TaCo<sub>2</sub>B<sub>2</sub> [I4/mmm] by r²SCAN, harmonic => maximum phonon frequency (r2SCAN) 665 cm^-1, lowest cell-doubling phonon frequency (r2SCAN, negative if imaginary) 103 cm^-1, first phonon band gap edge ratio from r2SCAN (upper/lower, 1 when there is no gap) 1.11, volumetric lattice heat capacity C<sub>V</sub>/V at 298 K from r2SCAN harmonic phonons 3.331 MJ/(m³·K)